Simulation summary

DFT-r2SCAN gives Sc2MgN (space group P63/mmc) a cell volume V (Z = 2) of 142.6 Å³.
DFT-PBEsol gives ZrSnTe4 (space group P-4m2) a cell volume V (Z = 1) of 183.6 Å³.
DFT-r2SCAN predicts that LaSbSiO6 (space group P312) has a cell volume V of 113.8 Å³ and a number of atoms in the cell of 9.
DFT-PBE gives Lu2In2Hf3O12 (space group P1) a cell volume V (Z = 1) of 240.7 Å³ and a volume per atom of 12.67 Å³.